Q: What does r2SCAN+rVV10 with HSE06 band edges give for a film of Mo(111) on BaF₂(111) (remark: this method failed a lab check: a barrier's change between two metals on one substrate)?
A: The Schottky barrier Φ_n is 2.40 eV and the Schottky barrier Φ_p is 6.44 eV.

Task: estimate the r²SCAN result for FeCr2SeS3 in Cm (at 600 K).
Answer: median free path of the heat carriers 12 nm, thermal-conductivity-weighted median phonon group velocity 3.0 km s⁻¹ and median lifetime of heat-carrying phonons 3.3 ps

Task: estimate the r2SCAN+rVV10 result for C10H4I2O3 in P-1.
Answer: nearest-neighbour C–H distance 1.08 Å, nearest-neighbour C–O distance 1.22 Å, closest C–C contact distance 1.36 Å and nearest-neighbour C–I distance 2.08 Å

Q: What does r2SCAN+rVV10 with HSE06 band edges give for interstitial Mo in alpha-MoO3 in Pnma (remark: further charges may be stable)?
A: The E_ZPL (electron capture, initial charge +5) is 1.67 eV, the Franck-Condon shift d_FC for capture of an electron by a center of charge +5 is 0.15 eV, the mean phonon energy ħω for electron capture at q = +5 is 67 meV, the lower bound to the Huang-Rhys S factor for electron capture at a centre in charge state +5 is 2.2, the classical electron capture barrier for charge state +5 is 3.85 eV and the E_em (radiative e⁻ capture, initial charge +5) is 1.52 eV.

Task: estimate the MACE-MPA-0 (machine-learned potential) result for Sc₂Pd₂Zn in Immm.
Answer: formation energy from the elements -0.7 eV atom⁻¹

Q: What does r2SCAN+rVV10 give for Mg3BeSe4 in I-42m?
A: The atomic volume is 24 Å3/atom.

Q: What does r²SCAN give for HfZrMnCo in F-43m?
A: The wavelength at the reflectance minimum is 610 nm and the minimum reflectance of the dip is 49 %.

Task: estimate the r2SCAN+rVV10 result for CuTa₂S₆ in C2/m.
Answer: plasma energy 1.47 eV, v_F,rms 2.05 ×10⁵ m/s, interconnect figure of merit ρλ 53.4 ×10⁻¹⁶ Ω m², lowest Drude plasma frequency 0.71 eV, largest principal plasma frequency 2.20 eV and ρ_0λ along the best axis 28.5 ×10⁻¹⁶ Ω m²

Task: estimate the LDA result for V5Te2 in I4/mmm (remark: doubtful: it includes the strain energy of another functional's geometry).
Answer: formation energy from the elements -0.1 eV atom⁻¹

Task: estimate the r2SCAN+rVV10 result for a-Ge₂₉In₁₄Se₄₀Te₁₇ (remark: a learned potential made the glass).
Answer: mass density 5.13 g/cm3

Task: estimate the r²SCAN result for Ti2NbPt in Ama2.
Answer: atomic volume 16 Å3/atom

Q: What does r2SCAN with the coupling to phonons give for TiAl₂ in I4₁/amd?
A: The γ (r2SCAN, with SOC correction if any) is 2.59 mJ/(mol K²).

Q: What does GGA-PBEsol give for the point defect Cl_{O} (next to 1 Pd) in Sr₂PdO₄ in Pbam (1 of 16 replaced)?
A: The M_tot per cell is 1 μB and the highest spin magnetic moment among all atomic sites is 0.313 μB.

Q: What does r2SCAN with spin–orbit coupling give for valence-band holes in fluorite cadmium fluoride in Fm-3m?
A: The Seebeck coefficient S at T = 600 K and doping concentration 1e+18 cm⁻³ is 875 μV K⁻¹, the Seebeck coefficient S at T = 600 K and doping concentration 1e+19 cm⁻³ is 676 μV K⁻¹, the Seebeck coefficient S at T = 600 K and doping concentration 1e+20 cm⁻³ is 478 μV K⁻¹ and the Seebeck coefficient S at T = 600 K and doping concentration 1e+21 cm⁻³ is 281 μV K⁻¹.

Q: What does TM give for TaCo₂ in Fd-3m?
A: The formation energy from the elements is -0.2 eV atom⁻¹.

Task: estimate the GGA-PBEsol result for the (331) surface plane of CoGe₂ (cobalt digermanide) in Fm-3m (nonmagnetic calculation).
Answer: WF 4.7 eV